WZ InP by PET-OMAD-S (machine-learned potential) => cell volume V 101.7 Å³, number of formula units Z 2
tetragonal Ti$_5$Pd [P4/mmm, #123] by DFT-r2SCAN => cell volume V (Z = 1) 100.3 Å³, volume per atom 16.72 Å³
rhombohedral PbSiF$_6$ [R$\bar{3}$, #148] by SevenNet-0 (machine-learned potential) => cell volume V (hexagonal axes, 24 atoms) 376.0 Å³
Cd4Se3Te [Pmm2] by DFT (LDA) => cell volume V 231.6 Å³, number of atoms in the cell 8
hexagonal RbAgS [P6$_3$/mmc, #194] by DFT-PBEsol => cell volume V (Z = 2) 156.6 Å³
orthorhombic Cr$_2$ZrN$_4$ [Pbcn, #60] by DFT-r2SCAN => cell volume V 275.0 Å³, number of atoms in the cell 28, volume per atom 9.820 Å³
trigonal AlGaAs$_2$ [P3m1, #156] by PET-MAD-S 1.6 (machine-learned potential) => cell volume V 183.1 Å³, number of formula units Z 2
tetragonal KCu$_4$S$_3$ [P4/mmm, #123] by DFT-r2SCAN => cell volume V (Z = 1) 138.2 Å³, volume per atom 17.28 Å³
RaY2O2 [I4/mmm] by r2SCAN+rVV10 => cell volume V 293.1 Å³, number of atoms in the cell 10
monoclinic C$_2$H$_8$N$_2$ [P2$_1$/c, #14] by r2SCAN+D4 => cell volume V (24 atoms) 164.6 Å³
orthorhombic RhIrSe$_3$ [Pna2$_1$, #33] by DFT-r2SCAN => cell volume V (Z = 4) 367.2 Å³
Ba2LaCu2CoO7 [Pmmm] by r2SCAN+U => cell volume V 181.2 Å³, number of atoms in the cell 13, volume per atom 13.94 Å³